Calculated properties

DFT-PBE predicts that chalcopyrite silver indium diselenide has a unit cell volume of 463.0 Å³ and a number of formula units Z of 4.
r2SCAN+rVV10 gives C24H16F4N2O4 in P-1 a unit cell volume of 475.0 Å³ and a number of formula units Z of 1.
Tersoff (force field) gives Si2C3 in C2/m (remark: doubtful: it relaxed to a cell whose proportions differ from the given one's by over 8%) a unit cell volume (20 atoms) of 191.1 Å³ and a volume per atom of 9.556 Å³.
DFT-r2SCAN gives LuAgF4 in P4/mmm a unit cell volume of 82.83 Å³ and a number of atoms in the cell of 6.
r2SCAN+rVV10 gives C20H40CuN6O6 in P-1 a unit cell volume of 547.5 Å³ and a number of formula units Z of 1.
DFT-PBEsol gives Zr2VCu3 in R-3m a unit-cell volume (hexagonal axes) of 269.7 Å³ and a number of atoms in the cell of 18.
DFT-PBEsol gives C1 Hf1 Si1 V1 in R3m a unit-cell volume (hexagonal axes, 12 atoms) of 159.3 Å³ and a volume per atom of 13.28 Å³.
SevenNet-0 (machine-learned potential) predicts that MgAl5 in C2/m has a cell volume V (Z = 2) of 208.8 Å³.
r2SCANh predicts that dolerophanite (copper oxysulfate) has a volume of the unit cell (Z = 4) of 379.2 Å³.
r2SCAN+rVV10 predicts that Cl2 Cs1 Li1 in P4/nmm has a cell volume V (8 atoms) of 221.3 Å³.
SOGGA predicts that Al1 N2 Sc1 in P4/nmm has a volume of the unit cell of 78.82 Å³ and a number of formula units Z of 2.
MACE-MPA-0 (machine-learned potential) gives Fe1 Ru1 Ta1 Tl1 in F-43m a unit cell volume (16 atoms) of 252.6 Å³.
AM05 predicts that In1 O6 Sc3 in R-3 has a cell volume V (hexagonal axes) of 381.7 Å³, a number of formula units Z of 3 and a volume per atom of 12.72 Å³.
r2SCAN+U+rVV10 gives VO in Cmcm a volume of the conventional unit cell of 158.6 Å³ and a number of formula units Z of 8.
r2SCAN+rVV10 predicts that Br6 Cd1 Cs1 Ru1 in C2 has a unit-cell volume of 1296 Å³ and a number of formula units Z of 4.
MACE-MPA-0 (machine-learned potential) predicts that ScCuSe2 in P3m1 has a conventional cell volume (4 atoms) of 85.69 Å³ and a volume per atom of 21.42 Å³.